DFT results

B4Mn3W3 [Amm2, orthorhombic] by r2SCAN → shear modulus 196 GPa, tensile modulus 474 GPa, Poisson ratio (ν) 0.21, density 12.3 g/cm^3, inverse volume compressibility 272 GPa, universal anisotropy index A^U 0.22
Ga2Ni9W [P4/mmm, tetragonal] by r2SCAN → shear modulus 102 GPa, tensile modulus 266 GPa, Poisson ratio (ν) 0.30, density 10.5 g/cm^3, inverse volume compressibility 223 GPa, universal anisotropy index A^U 0.75
MoRhV6 [Cmmm, orthorhombic] by r2SCAN → shear modulus 69.2 GPa, tensile modulus 188 GPa, Poisson ratio (ν) 0.36, density 7.77 g/cm^3, inverse volume compressibility 223 GPa, universal anisotropy index A^U 1.1
ordered HgSe0.2S0.8 [P3m1, trigonal] by r²SCAN+rVV10 → shear modulus 12.8 GPa, tensile modulus 35.9 GPa, Poisson ratio (ν) 0.40, density 7.65 g/cm^3, inverse volume compressibility 59.3 GPa, universal anisotropy index A^U 0.36
Tl3NbSe4 [I-43m] by r²SCAN+rVV10 → shear modulus 7.6 GPa, tensile modulus 20.7 GPa, Poisson ratio (ν) 0.37, density 6.99 g/cm^3, inverse volume compressibility 26.0 GPa, universal anisotropy index A^U 3.9
Co4P4Sc3 [Immm, orthorhombic] by r2SCAN → shear modulus 116 GPa, tensile modulus 281 GPa
Fe2GePt [P4/mmm, tetragonal] by r2SCAN → shear modulus 47.1 GPa, tensile modulus 129 GPa, Poisson ratio (ν) 0.37, density 11.6 g/cm^3, inverse volume compressibility 170 GPa, universal anisotropy index A^U 1.8
AlS5Y6 [C2/m, monoclinic] by r2SCAN → shear modulus 53.2 GPa, tensile modulus 132 GPa, Poisson ratio (ν) 0.24, density 4.49 g/cm^3, inverse volume compressibility 84.0 GPa, universal anisotropy index A^U 0.92